Calculated properties

Crystal & Space group & Case & Theory & Electronic heat capacity coefficient γ [mJ/(mol K²)] \\
\hline
CaCo$_{4}$Mg & F$\bar{4}$3m & - & PBEsol+DMFT & 124.50 \\
ScNb3C2P2 & P3m1 & +1% uniaxial strain along [1-100], other dimensions held & PBEsol+DMFT & 4.704 \\